Simulation summary

1. cubic CmN (space group Fm3̄m): r²SCAN G 97 GPa, E-modulus 238 GPa